First-principles data

We ran MACE-MPA-0 (machine-learned potential) on Li2CdPd (Fm-3m) and found that its unit cell volume (Z = 4) is 246.9 Å³ and its volume per atom is 15.43 Å³. When Zr3Ti3Ga2 (No. 187) is calculated with PBEsol, the unit cell volume is 143.5 Å³, the number of formula units Z is 1 and the volume per atom is 17.93 Å³. We ran PET-OMAD-S (machine-learned potential) on TlInS2-II (No. 166) and found that its unit cell volume (hexagonal axes, 12 atoms) is 281.0 Å³. We ran r²SCANh on Zn16GeSi7O32 (I-4) and found that its unit cell volume is 1270 Å³ and its number of atoms in the cell is 112. We ran EAM (force field) on Co3Ag2Cu2 (Cm) and found that its unit cell volume (Z = 2) is 187.0 Å³ and its volume per atom is 13.35 Å³. We ran PBEsol on bcc Sr and found that its unit cell volume (2 atoms) is 101.8 Å³. We ran LDA on SrO (No. 129) and found that its unit cell volume is 61.07 Å³, its number of formula units Z is 2 and its volume per atom is 15.27 Å³. When InGa3Sb4 (No. 156) is calculated with r2SCAN, the unit cell volume is 243.6 Å³ and the number of atoms in the cell is 8. We ran r2SCAN on AlO(NO3) (No. 216) and found that its unit cell volume (96 atoms) is 1320 Å³. When Rb2GeClI3 (Immm) is calculated with PBEsol, the unit cell volume (Z = 2) is 548.3 Å³. We ran RPBE+D3 on wurtzite ZnTe and found that its unit cell volume (Z = 2) is 115.2 Å³. We ran HSE06 on BaCd2O3 (No. 59) and found that its unit cell volume (12 atoms) is 192.5 Å³. When GaSc5N6 (No. 187) is calculated with PBEsol, the unit cell volume (Z = 1) is 154.2 Å³. When U2RhC2 (No. 139) is calculated with LDA, the unit cell volume (Z = 2) is 141.2 Å³. We ran r2SCAN on GaBNP (No. 156) and found that its unit cell volume (Z = 1) is 47.16 Å³ and its volume per atom is 11.79 Å³. We ran HSE06 on KYO2 (No. 194) and found that its unit cell volume is 128.2 Å³ and its number of atoms in the cell is 8.